Calculated properties

NaLi3GeO4 (space group I41/a) | DFT (r2SCAN) | mean Bader basin volume V_Bader of Na 8.9 Å³ | mean Bader basin volume V_Bader of Li 3.0 Å³ | mean Bader basin volume V_Bader of Ge 8.0 Å³ | mean Bader basin volume V_Bader of O 17.6 Å³